First-principles data

Calculations on orthorhombic Sr2CaMgZn2N4 (space group Amm2, #38) with PET-OMAD-S (machine-learned potential) yield a unit-cell volume of 331.2 Å³ and a number of atoms in the cell of 20.
Calculations on tetragonal Ti4Pt5Al (space group P4/mmm, #123) with PET-OMat-S (machine-learned potential) yield a unit-cell volume (10 atoms) of 153.3 Å³.
With GGA-PBEsol, we obtain for Pt5Ni2Si2Ge2 (space group P3m1) a unit-cell volume (Z = 1) of 165.1 Å³ and a volume per atom of 15.01 Å³.
With PET-OMAD-S (machine-learned potential), we obtain for tetragonal Sr2ZnN2 (space group I4/mmm, #139) a volume of the unit cell (Z = 2) of 185.2 Å³ and a volume per atom of 18.52 Å³.
With DFT-LDA, we obtain for orthorhombic AuAg2In3 (space group Amm2, #38) a conventional cell volume (12 atoms) of 232.2 Å³.
With BLYP, we obtain for hexagonal K3P (space group P6_3/mmc, #194) a unit-cell volume (Z = 2) of 301.4 Å³.
Calculations on monoclinic ordered K1.5Na0.5SnO3 (space group C2/m, #12) with r²SCAN yield a volume of the unit cell of 339.4 Å³ and a number of atoms in the cell of 24.
With r²SCAN, we obtain for tetragonal Ti2TaGe (space group P4/mmm, #123) a cell volume (4 atoms) of 65.40 Å³.
With MS2, we obtain for cubic MgTiIrZn (space group F-43m, #216) a volume of the conventional unit cell (16 atoms) of 239.5 Å³.
Calculations on tetragonal ordered AcHgIn0.5Ga2.5 (space group P-4m2, #115) with r²SCAN yield a unit-cell volume (10 atoms) of 234.3 Å³.
With r²SCAN+U+rVV10, we obtain for monoclinic CuSb2Xe2F16 (space group P2_1/c, #14) a unit-cell volume of 697.6 Å³ and a number of atoms in the cell of 42.
Calculations on tetragonal La (space group I4/mmm, #139) with GGA-PBEsol yield a volume of the conventional unit cell (2 atoms) of 67.92 Å³.